DFT results

Compound, Space group, Method, Result
LiInO2 (lithium indium oxide), "P3m1, No. 156", r²SCAN, conventional cell volume 47.14 Å³; number of atoms in the cell 4
hübnerite (manganese tungstate), -, rVV10, conventional cell volume 139.3 Å³; number of formula units Z 2; volume per atom 11.61 Å³
Na2N2Cl, C2/m, HSE12s, conventional cell volume (10 atoms) 170.6 Å³
ZnIn2SnO6, P-6m2, PBE, conventional cell volume (Z = 1) 132.2 Å³
W3Ir, "Pm-3n, No. 223", PBEsol, conventional cell volume 123.1 Å³; number of formula units Z 2; volume per atom 15.39 Å³
NaNO2, Imm2, LDA, conventional cell volume (Z = 2) 96.39 Å³
LaScMgGe2, "I-4m2, No. 119", r²SCAN, conventional cell volume 228.8 Å³; number of atoms in the cell 10
Ga4NP2As, "P3m1, No. 156", r²SCAN, conventional cell volume 148.4 Å³; number of formula units Z 1
CuPt-ordered In0.5Ga0.5Sb, "R3m, No. 160", SevenNet-l3i5 (machine-learned potential), "conventional cell volume (hexagonal axes, 12 atoms) 399.9 Å³; volume per atom 33.32 Å³"
ordered PtGe0.5Si0.5, "P2_1/m, No. 11", MACE-MPA-0 (machine-learned potential), conventional cell volume (8 atoms) 127.6 Å³
NaUO2(BO3), "Pbcm, No. 57", r²SCAN, conventional cell volume (Z = 4) 425.6 Å³
BaSr2Tc2O7, "I4/mmm, No. 139", r²SCAN, conventional cell volume (Z = 2) 328.1 Å³; volume per atom 13.67 Å³
V3Ru, Immm, r2SCAN+SOC, conventional cell volume (8 atoms) 105.3 Å³; volume per atom 13.16 Å³
Mg2Si (magnesium silicide), "Fm-3m, No. 225", vdW-DF, conventional cell volume 266.0 Å³; number of formula units Z 4; volume per atom 22.17 Å³
AgTaO3 (silver tantalate), "F-43m, No. 216", r²SCAN, conventional cell volume (80 atoms) 1130 Å³
Sc5Ni3, "P4/ncc, No. 130", r²SCAN, conventional cell volume 583.4 Å³; number of atoms in the cell 32; volume per atom 18.23 Å³